When GaAl3N4 [I-42m] is calculated with PET-OMAD-S (machine-learned potential), the unit cell volume (16 atoms) is 171.4 Å³ and the volume per atom is 10.71 Å³.